| Formula | Symmetry | System | Functional | Computed portion of the bandgap spanned by surface states [eV] | Computed intrusion of filled surface bands into the bulk gap [eV] | Computed extension of empty surface states into the gap from the conduction band edge [eV] |
|---|---|---|---|---|---|---|
| tetragonal ordered In$_{0.5}$Al$_{0.5}$Sb | P-4m2, tetragonal | face: (1 1 2) | a search for surface states (r²SCAN+rVV10) | 0.09 | 0.00 | 0.09 |